Computed values

formula	symmetry	case	method	relative change in the (0001) interplanar spacing [%]
CaAlSiH	P3m1, no. 156	-3% isotropic strain within the (0001) plane	GGA-PBEsol	2.970
KYS$_2$ (potassium yttrium sulfide)	R$\bar{3}$m, no. 166	+0.75% isotropic strain within the (0001) plane	GGA-PBEsol	-0.501
wurtzite AlN	P63mc	-1.5% biaxial strain in the (0001) plane	GGA-PBEsol	0.872
BiSb5Te6	P3m1	+1.6% biaxial strain in the (0001) plane	PBE+D3(BJ)	-1.710